r²SCAN+rVV10 predicts that Sr4PdCd3 (P4/mmm) has a cell volume V of 240.6 Å³, a number of formula units Z of 1 and a volume per atom of 30.08 Å³.
r²SCAN+U predicts that pyrophanite (MnTiO3) (R-3) has a cell volume V (hexagonal axes) of 327.3 Å³ and a number of atoms in the cell of 30.
PBEsol gives CsNa2RhCl6 (R-3) a cell volume V (hexagonal axes) of 905.2 Å³, a number of atoms in the cell of 30 and a volume per atom of 30.17 Å³.
r²SCAN+D4 predicts that Bi2O2Te (P-3m1) has a cell volume V (Z = 1) of 104.5 Å³.